Y2Ni4SbAs3 (space group P-4m2) | r2SCAN | E_above_hull 126 meV atom⁻¹ | cohesion energy 4.55 eV/atom | total density of states (TDOS) at EF 0.49 per eV per atom | unrenormalised electronic heat capacity coefficient 11.7 mJ/(mol K²) | density 7.54 g/cm^3 | formation energy E_f calculated with spin–orbit coupling (SOC) -0.746 eV/atom
orthorhombic YScIr2Ga4 (space group Amm2) | r2SCAN | E_above_hull 50 meV atom⁻¹ | cohesion energy 5.02 eV/atom | total density of states (TDOS) at EF 0.58 per eV per atom | unrenormalised electronic heat capacity coefficient 10.96 mJ/(mol K²) | density 9.47 g/cm^3 | formation energy E_f calculated with spin–orbit coupling (SOC) -0.801 eV/atom
monoclinic Ti6Nb3Au (space group P21/m) | r2SCAN | E_above_hull 85 meV atom⁻¹ | cohesion energy 5.15 eV/atom | total density of states (TDOS) at EF 1.08 per eV per atom | unrenormalised electronic heat capacity coefficient 25.4 mJ/(mol K²) | density 7.30 g/cm^3 | formation energy E_f calculated with spin–orbit coupling (SOC) -0.081 eV/atom
trigonal La2Cu4ZnSn (space group P-3m1) | r2SCAN | E_above_hull 95 meV atom⁻¹ | cohesion energy 3.82 eV/atom | total density of states (TDOS) at EF 0.66 per eV per atom | unrenormalised electronic heat capacity coefficient 12.56 mJ/(mol K²) | density 7.39 g/cm^3 | formation energy E_f calculated with spin–orbit coupling (SOC) -0.302 eV/atom
orthorhombic PrOs2B2 (space group Fddd) | r2SCAN | constant-volume heat capacity (Cv, 50 K) 30.0 J/(mol K) | constant-volume heat capacity (Cv, 100 K) 58.5 J/(mol K) | constant-volume heat capacity (Cv, 200 K) 86.0 J/(mol K) | constant-volume heat capacity (Cv, 298 K) 101.0 J/(mol K) | constant-volume heat capacity (Cv, 600 K) 117.0 J/(mol K) | constant-volume heat capacity (Cv, 1000 K) 122.0 J/(mol K)
tetragonal Hf4NbC5 (space group I4/m) | PBEsol+DMFT | electronic specific heat coefficient 4.88 mJ/(mol K²)
Zr4Rh7Ge6 (space group Im-3m) | r2SCAN | E_above_hull 0.0 meV atom⁻¹ | cohesion energy 5.86 eV/atom | total density of states (TDOS) at EF 0.31 per eV per atom | unrenormalised electronic heat capacity coefficient 12.4 mJ/(mol K²) | density 9.32 g/cm^3
orthorhombic SnGeSi2O8 (space group Cmmm) | PET-OMAD-S (machine-learned potential) | frequency of the lowest Γ-point optical mode (negative values denote imaginary frequencies) 146.7 cm^-1 | average linear CTE at 300 K 4.869 10⁻⁶/K | heat-capacity-weighted average of the mode Grüneisen parameters at 300 K 1.188 | heat capacity at constant pressure (300 K) 199.2 J/(mol K) | third-law entropy at 298.15 K 151.9 J/(mol K)
monoclinic AlWO4 (space group P21/c) | r2SCAN+U | constant-volume heat capacity (Cv, 50 K) 9.6 J/(mol K) | constant-volume heat capacity (Cv, 100 K) 31.8 J/(mol K) | constant-volume heat capacity (Cv, 200 K) 76.8 J/(mol K) | constant-volume heat capacity (Cv, 298 K) 105.0 J/(mol K) | constant-volume heat capacity (Cv, 600 K) 135.0 J/(mol K) | constant-volume heat capacity (Cv, 1000 K) 144.0 J/(mol K)
orthorhombic Sc3Ru2Fe (space group Cmmm) | PBEsol+DMFT | electronic specific heat coefficient 48.462 mJ/(mol K²)
tetragonal Zr2Cu (space group I4/mcm) | r2SCAN | E_above_hull 18 meV atom⁻¹ | cohesion energy 5.20 eV/atom | total density of states (TDOS) at EF 1.29 per eV per atom | unrenormalised electronic heat capacity coefficient 9.15 mJ/(mol K²) | density 7.16 g/cm^3
orthorhombic BiIn2IrO8 (space group Cmmm) | r2SCAN | phonon entropy Sph(50 K) 18 J/(mol K) | phonon entropy Sph(100 K) 65 J/(mol K) | phonon entropy Sph(200 K) 163 J/(mol K) | phonon entropy Sph(298 K) 246 J/(mol K) | phonon entropy Sph(600 K) 426 J/(mol K) | phonon entropy Sph(1000 K) 572 J/(mol K)
monoclinic HgGe3Si4As2 (space group C2), temperature: 300 | self-consistent phonons (a learned potential corrected by r2SCAN+rVV10, on DFT's structure as the potential relaxed it when warm) | vibrational free energy at 300 K from SCPH with an r2SCAN-corrected potential -4.0 meV atom⁻¹ | vibrational entropy at 300 K by SCPH in a potential corrected to r2SCAN 294 J/(mol K) | temperature above which the structure is dynamically stable by SCPH with a machine-learning potential corrected to r2SCAN 0.0 K | SCPH anharmonicity σ at T = 300 K excluding zero-point fluctuations (interatomic potential corrected to the r2SCAN level) 0.17
rhombohedral Ti2GaC (space group R-3m) | r2SCAN | E_above_hull 33 meV atom⁻¹ | cohesion energy 5.77 eV/atom | total density of states (TDOS) at EF 0.31 per eV per atom | unrenormalised electronic heat capacity coefficient 2.96 mJ/(mol K²) | density 5.42 g/cm^3
SrLa2Pt (space group R-3m) | r2SCAN | E_above_hull 87 meV atom⁻¹ | cohesion energy 4.44 eV/atom | total density of states (TDOS) at EF 1.14 per eV per atom | unrenormalised electronic heat capacity coefficient 10.76 mJ/(mol K²) | density 5.68 g/cm^3 | formation energy E_f calculated with spin–orbit coupling (SOC) -0.590 eV/atom
δ-MoN (space group P63mc) | r2SCAN | E_above_hull 33 meV atom⁻¹ | cohesion energy 5.72 eV/atom | total density of states (TDOS) at EF 0.34 per eV per atom | unrenormalised electronic heat capacity coefficient 1.60 mJ/(mol K²) | density 9.09 g/cm^3 [experiment: MoN (hexagonal): density = 9.2 g/cm³ (298 K)]